monoclinic Hf<sub>2</sub>Ti<sub>3</sub>C<sub>4</sub> in C2/m by DFT (r2SCAN) → unit cell volume (Z = 2) 223.0 Å³, volume per atom 12.39 Å³
cubic LaFeAl<sub>2</sub>O<sub>6</sub> in Fm-3m by DFT (r2SCAN) (remark: not the ground state) → unit-cell volume (Z = 4) 407.3 Å³
zinc-blende SiGe by Tersoff (force field) → conventional cell volume 170.2 Å³, number of formula units Z 4
c-Si by DFT (PBE) → cell volume 163.5 Å³, number of atoms in the cell 8, volume per atom 20.44 Å³
cubic Fe<sub>2</sub>MoGa in Fm-3m by DFT (r2SCAN) → volume of the unit cell (16 atoms) 209.3 Å³
cubic LiPdAgIn in F-43m by MACE-MPA-0 (machine-learned potential) → volume of the conventional unit cell 273.9 Å³, number of atoms in the cell 16, volume per atom 17.12 Å³
tetragonal Ca3SbIBr2 in P4/mmm by r²SCAN+D3(BJ)+SOC → unit cell volume 233.0 Å³, number of atoms in the cell 7
monoclinic Li<sub>4</sub>RuIrO<sub>6</sub> in C2 by DFT (r2SCAN) → conventional cell volume 213.8 Å³, number of atoms in the cell 24
trigonal BaZnO<sub>2</sub> in P3<sub>1</sub>21 by r²SCAN+rVV10 → cell volume (Z = 3) 199.0 Å³, volume per atom 16.58 Å³
cubic Laves phase ScNi<sub>2</sub> by DFT (r2SCAN) → volume of the conventional unit cell 321.1 Å³, number of formula units Z 8, volume per atom 13.38 Å³
hexagonal La<sub>4</sub>Cu<sub>3</sub>Si<sub>3</sub>Br in P-6m2 by DFT (r2SCAN) → unit cell volume (11 atoms) 256.9 Å³
cubic PtInGa in F-43m by PET-OMat-S (machine-learned potential) → volume of the conventional unit cell 247.0 Å³, number of formula units Z 4, volume per atom 20.58 Å³
rhombohedral RbEuSe<sub>2</sub> in R-3m by PET-OMat-S (machine-learned potential) → cell volume V (hexagonal axes, 12 atoms) 400.3 Å³
tetragonal Ti<sub>3</sub>Se in I-4 by DFT (r2SCAN) → unit cell volume 519.5 Å³, number of atoms in the cell 32
orthorhombic Ba<sub>4</sub>Cu<sub>2</sub>Sc<sub>2</sub>O<sub>9</sub> in Fmmm by DFT (r2SCAN) → cell volume V 1088 Å³, number of formula units Z 4
zinc-blende AlP in F-43m by DFT (LDA) → cell volume (Z = 4) 159.8 Å³
EuRhSiH in P4/nmm by DFT (r2SCAN) → cell volume 131.1 Å³, number of atoms in the cell 8
Lu2Nb2O7 in Fd-3m by MACE-MPA-0 (machine-learned potential) → cell volume V (Z = 8) 1074 Å³
monoclinic W<sub>4</sub>CuAgGa<sub>2</sub> in Pm by SevenNet-0 (machine-learned potential) (remark: doubtful: it relaxed to a cell whose proportions differ from the given one's by over 8%) → cell volume V (8 atoms) 125.9 Å³
trigonal MgScTa in P3m1 by hybrid DFT (HSE06) → unit cell volume 63.22 Å³, number of formula units Z 1
triclinic ZrNbMoS<sub>5</sub> in P1 by r²SCAN+rVV10 → cell volume (16 atoms) 299.2 Å³, volume per atom 18.70 Å³
orthorhombic ZrMoSi<sub>2</sub> in Pmc2<sub>1</sub> by DFT (PBEsol) → volume of the conventional unit cell 124.2 Å³, number of formula units Z 2
HfSe2 in Fm-3m by DFT (PBE) → unit cell volume 282.6 Å³, number of atoms in the cell 12
tetragonal HgZn<sub>3</sub>Se<sub>4</sub> in P-4m2 by Stillinger-Weber (force field) → unit cell volume 192.3 Å³, number of formula units Z 1, volume per atom 24.04 Å³
tetragonal AgSc<sub>2</sub>CSn in P4/mmm by DFT (r2SCAN) → cell volume 90.35 Å³, number of atoms in the cell 5
Y2CoZn in Fm-3m by MACE-MPA-0 (machine-learned potential) → volume of the conventional unit cell (16 atoms) 331.0 Å³
rhombohedral Y<sub>2</sub>TeS in R-3m by MS0 → cell volume V (hexagonal axes) 301.1 Å³, number of atoms in the cell 12, volume per atom 25.09 Å³
monoclinic InAlGa2P3Sb in Pm by DFT (r2SCAN) → cell volume (16 atoms) 380.0 Å³
cubic MnV<sub>2</sub>O<sub>4</sub> in Fd-3m by DFT (LDA) → conventional cell volume (Z = 8) 545.4 Å³
triclinic Na<sub>2</sub>CdZn<sub>3</sub>AlGaO<sub>8</sub> in P1 by DFT (r2SCAN) → volume of the unit cell 202.6 Å³, number of formula units Z 1
monoclinic CoCu<sub>2</sub>GeAs<sub>3</sub> in Pc by r²SCAN+rVV10 → unit cell volume (14 atoms) 213.5 Å³
trigonal InAlSb<sub>2</sub> in P3m1 by DFT (LDA) → volume of the conventional unit cell (4 atoms) 125.0 Å³